LaSn (Cmcm, No. 63) by r2SCAN meta-GGA → lanthanum 5d occupation number per atom 2.2, E_F-referenced center of mass of the occupied La 5d partial DOS -1.61 eV, lanthanum 4f occupation number per atom 0.1, E_F-referenced center of mass of the occupied La 4f partial DOS -1.45 eV, tin 5s occupation number per atom 1.4, E_F-referenced center of mass of the occupied Sn 5s partial DOS -7.24 eV
Y₂NiIrGa₄ (Amm2, No. 38) by r2SCAN meta-GGA → yttrium 4d occupation number per atom 2.1, E_F-referenced center of mass of the occupied Y 4d partial DOS -2.55 eV, nickel 3d occupation number per atom 8.8, E_F-referenced center of mass of the occupied Ni 3d partial DOS -1.84 eV, iridium 5d occupation number per atom 8.0, E_F-referenced center of mass of the occupied Ir 5d partial DOS -2.78 eV
TlBa₃I₂ (Immm, No. 71) by r2SCAN+rVV10 → thallium 6s occupation number per atom 1.7, E_F-referenced center of mass of the occupied Tl 6s partial DOS -6.09 eV, thallium 6p occupation number per atom 3.5, E_F-referenced center of mass of the occupied Tl 6p partial DOS -0.49 eV, barium 5p occupation number per atom 6.0, E_F-referenced center of mass of the occupied Ba 5p partial DOS -14.58 eV
SrBe₃O₄ (P6̄2c, No. 190) by r2SCAN meta-GGA → oxygen 2p occupation number per atom 5.1, oxygen 2p band centre (filled states only, valence band top at zero) -2.28 eV
Tl₃WO₇ (Cmcm, No. 63) by r2SCAN meta-GGA → thallium 6s occupation number per atom 1.0, E_F-referenced center of mass of the occupied Tl 6s partial DOS -6.12 eV, thallium 6p occupation number per atom 0.7, E_F-referenced center of mass of the occupied Tl 6p partial DOS -4.55 eV, tungsten 5d occupation number per atom 3.0, E_F-referenced center of mass of the occupied W 5d partial DOS -6.14 eV
Ni₂PtCu₂Zn₂ (C2/m, No. 12) by r2SCAN meta-GGA → zinc 3d occupation number per atom 10, E_F-referenced center of mass of the occupied Zn 3d partial DOS -7.60 eV
KNiInF₆ (P3̄1c, No. 163) by r2SCAN+U → nickel 3d occupation number per atom 8.1, nickel 3d band centre (filled states only, valence band top at zero) -1.32 eV, fluorine 2p occupation number per atom 5.7, fluorine 2p band centre (filled states only, valence band top at zero) -2.49 eV
C₁₈H₁₄N₄O₂ (P1̄, No. 2) by r2SCAN+rVV10 → nitrogen 2p occupation number per atom 3.7, nitrogen 2p band centre (filled states only, valence band top at zero) -4.54 eV
AgIO3 (Pbca) by r2SCAN+rVV10 → silver 4d occupation number per atom 9.9, silver 4d band centre (filled states only, valence band top at zero) -1.61 eV, iodine 5p occupation number per atom 2.2, iodine 5p band centre (filled states only, valence band top at zero) -5.76 eV, oxygen 2p occupation number per atom 4.9, oxygen 2p band centre (filled states only, valence band top at zero) -3.28 eV
In₄SnS₈ (R3m, No. 160) by r2SCAN meta-GGA → indium 5s occupation number per atom 0.9, indium 5s band centre (filled states only, valence band top at zero) -5.77 eV, indium 5p occupation number per atom 1.5, tin 5s occupation number per atom 1.2, tin 5s band centre (filled states only, valence band top at zero) -7.48 eV, tin 5p occupation number per atom 1.9
C₁₁H₁₁BrO₂S (Cc, No. 9) by r2SCAN+rVV10 → sulfur 3p occupation number per atom 2.8, sulfur 3p band centre (filled states only, valence band top at zero) -4.91 eV, bromine 4p occupation number per atom 5.0, bromine 4p band centre (filled states only, valence band top at zero) -2.43 eV
Cs₂RbO (C2/m, No. 12) by r2SCAN+rVV10 → cesium 5p occupation number per atom 5.9, E_F-referenced center of mass of the occupied Cs 5p partial DOS -10.21 eV, rubidium 4p occupation number per atom 5.9, E_F-referenced center of mass of the occupied Rb 4p partial DOS -12.73 eV, oxygen 2p occupation number per atom 5.4, E_F-referenced center of mass of the occupied O 2p partial DOS -1.83 eV
Rb₅PtAs₂ (P6₃/mmc, No. 194) by r2SCAN+rVV10 → arsenic 4p occupation number per atom 4.4, E_F-referenced center of mass of the occupied As 4p partial DOS -1.72 eV
Sc4MgZn5 (P4/mmm) by r2SCAN meta-GGA → scandium 3d occupation number per atom 2.2, E_F-referenced center of mass of the occupied Sc 3d partial DOS -1.63 eV, zinc 3d occupation number per atom 9.9, E_F-referenced center of mass of the occupied Zn 3d partial DOS -7.36 eV
Dy₄PdGa₁₂ (Im3̄m, No. 229) by r2SCAN meta-GGA → gallium 4p occupation number per atom 2.0, E_F-referenced center of mass of the occupied Ga 4p partial DOS -3.48 eV
Ba₃Ag₄Ga₂ (C2/m, No. 12) by r2SCAN meta-GGA → gallium 4p occupation number per atom 2.9, E_F-referenced center of mass of the occupied Ga 4p partial DOS -1.52 eV
Ba₂AgIn₃Ge₄ (P4̄m2, No. 115) by r2SCAN meta-GGA → barium 5p occupation number per atom 6.0, E_F-referenced center of mass of the occupied Ba 5p partial DOS -14.23 eV, silver 4d occupation number per atom 9.8, E_F-referenced center of mass of the occupied Ag 4d partial DOS -4.81 eV, indium 5s occupation number per atom 1.1, E_F-referenced center of mass of the occupied In 5s partial DOS -6.29 eV
KC6O3NH2Cl2 (P-1) by r2SCAN+rVV10 → potassium 3p occupation number per atom 6.0, potassium 3p band centre (filled states only, valence band top at zero) -12.51 eV, carbon 2p occupation number per atom 2.5, carbon 2p band centre (filled states only, valence band top at zero) -5.58 eV, oxygen 2p occupation number per atom 4.5, oxygen 2p band centre (filled states only, valence band top at zero) -4.04 eV
La₂AuIn₇ (P4mm, No. 99) by r2SCAN meta-GGA → lanthanum 5d occupation number per atom 2.0, E_F-referenced center of mass of the occupied La 5d partial DOS -2.26 eV, lanthanum 4f occupation number per atom 0.2, E_F-referenced center of mass of the occupied La 4f partial DOS -1.24 eV, gold 5d occupation number per atom 9.5, E_F-referenced center of mass of the occupied Au 5d partial DOS -5.33 eV
Ba₂Sn₈Sb (P1̄, No. 2) by r2SCAN meta-GGA → antimony 5s occupation number per atom 1.8, E_F-referenced center of mass of the occupied Sb 5s partial DOS -9.10 eV, antimony 5p occupation number per atom 3.4, E_F-referenced center of mass of the occupied Sb 5p partial DOS -2.75 eV
Sc6O (Pnma) by r2SCAN meta-GGA → scandium 3d occupation number per atom 1.8, E_F-referenced center of mass of the occupied Sc 3d partial DOS -0.99 eV, oxygen 2p occupation number per atom 5.0, E_F-referenced center of mass of the occupied O 2p partial DOS -6.58 eV
L12 NpGa₃ by r2SCAN meta-GGA → gallium 4p occupation number per atom 1.7, E_F-referenced center of mass of the occupied Ga 4p partial DOS -2.93 eV
TlLaSiSe₄ (P2₁/m, No. 11) by r2SCAN+rVV10 → thallium 6s occupation number per atom 1.9, thallium 6s band centre (filled states only, valence band top at zero) -4.10 eV, thallium 6p occupation number per atom 0.9, lanthanum 5d occupation number per atom 1.7, lanthanum 4f occupation number per atom 0.2, lanthanum 4f band centre (filled states only, valence band top at zero) -1.09 eV
Ag₃BS₃ (C2/c, No. 15) by r2SCAN meta-GGA → silver 4d occupation number per atom 9.8, silver 4d band centre (filled states only, valence band top at zero) -3.51 eV, boron 2p occupation number per atom 2.3, sulfur 3p occupation number per atom 4.6, sulfur 3p band centre (filled states only, valence band top at zero) -3.41 eV
C₁₂H₁₂N₆O₈ (P2₁/c, No. 14) by r2SCAN+rVV10 → nitrogen 2p occupation number per atom 3.4, nitrogen 2p band centre (filled states only, valence band top at zero) -6.27 eV
La₅Sb₂NSe (P4/mmm, No. 123) by r2SCAN+rVV10 → lanthanum 5d occupation number per atom 2.0, E_F-referenced center of mass of the occupied La 5d partial DOS -2.26 eV, lanthanum 4f occupation number per atom 0.2, E_F-referenced center of mass of the occupied La 4f partial DOS -2.07 eV, antimony 5s occupation number per atom 1.5, E_F-referenced center of mass of the occupied Sb 5s partial DOS -9.41 eV
Zr2Ta4Al3C3 (C2/c) by r2SCAN meta-GGA → carbon 2p occupation number per atom 3.2, E_F-referenced center of mass of the occupied C 2p partial DOS -4.57 eV
ScMgRh₄Al₂ (P4/mmm, No. 123) by r2SCAN meta-GGA → scandium 3d occupation number per atom 1.8, E_F-referenced center of mass of the occupied Sc 3d partial DOS -2.81 eV, rhodium 4d occupation number per atom 8.5, E_F-referenced center of mass of the occupied Rh 4d partial DOS -2.58 eV, aluminum 3p occupation number per atom 2.2, E_F-referenced center of mass of the occupied Al 3p partial DOS -3.41 eV
Cu2SeBr3 (C2/m) by r2SCAN+rVV10 → copper 3d occupation number per atom 9.6, E_F-referenced center of mass of the occupied Cu 3d partial DOS -1.92 eV, selenium 4p occupation number per atom 4.1, E_F-referenced center of mass of the occupied Se 4p partial DOS -3.92 eV, bromine 4p occupation number per atom 5.4, E_F-referenced center of mass of the occupied Br 4p partial DOS -2.77 eV
La₆Ni₂Ir (P2₁/c, No. 14) by r2SCAN meta-GGA → iridium 5d occupation number per atom 7.9, E_F-referenced center of mass of the occupied Ir 5d partial DOS -3.11 eV
GdAuIn (P-62m) by r2SCAN meta-GGA → indium 5s occupation number per atom 1.2, E_F-referenced center of mass of the occupied In 5s partial DOS -5.95 eV, indium 5p occupation number per atom 2.4, E_F-referenced center of mass of the occupied In 5p partial DOS -2.73 eV
Cs₂LaU₃O₁₂ (R3̄m, No. 166) by r2SCAN meta-GGA → cesium 5p occupation number per atom 6.0, E_F-referenced center of mass of the occupied Cs 5p partial DOS -6.91 eV, lanthanum 5d occupation number per atom 1.0, E_F-referenced center of mass of the occupied La 5d partial DOS -2.67 eV, lanthanum 4f occupation number per atom 0.2, E_F-referenced center of mass of the occupied La 4f partial DOS -1.70 eV